SnGe2O6 (C2/c)
functional: r2SCAN meta-GGA
cell volume (36 atoms): 478.4 Å³

SnIrSr4 (C2/c)
functional: r2SCAN meta-GGA
cell volume (24 atoms): 852.5 Å³

ScN (P-6m2)
functional: PET-OMat-S (machine-learned potential)
cell volume (Z = 1): 23.76 Å³

Hg2Pb2S3Te (Amm2)
functional: AM05
cell volume: 482.1 Å³
number of formula units Z: 2